compound, symmetry, theory, lowest optical phonon at the zone centre (negative if imaginary) [cm⁻¹], mean linear thermal expansion coefficient at 300 K [10⁻⁶/K], mean Grüneisen parameter at 300 K, heat capacity at constant pressure at 300 K [J/(mol K)], entropy at 298.15 K [J/(mol K)], lab value
defect chalcopyrite ZnGa2Se4, I-4, PET-OMAD-S (machine-learned potential), 77.34, 10.66, 0.783, 166.53, 254.80, "ZnGa2Se4 (phase not stated): heat capacity 166.6 J/(mol K) (300 K, smoothed values)"